Calculated properties

1. Ca2PI in R-3m: DFT (LDA) standard entropy at 298.15 K 140.04 J/(mol K)
2. Co4PtNi in P6/mmm, at 9 GPa: PBEsol+DMFT γ_el 166.50 mJ/(mol K²)
3. Y2Au4AlSi3 in P-4m2: DFT (r2SCAN) E_hull 12 meV atom⁻¹, cohesive energy 4.61 eV atom⁻¹, density of states at the Fermi level 0.23 per eV per atom, bare electronic specific heat coefficient γ 5.5 mJ/(mol K²), density 9.62 g cm⁻³, ΔE_f with SOC -0.697 eV atom⁻¹
4. MgTi2NiPt2Zn2 in P-4m2: DFT (r2SCAN) E_hull 89 meV atom⁻¹, cohesive energy 4.35 eV atom⁻¹, density of states at the Fermi level 0.28 per eV per atom, bare electronic specific heat coefficient γ 5.20 mJ/(mol K²), density 10 g cm⁻³, ΔE_f with SOC -0.591 eV atom⁻¹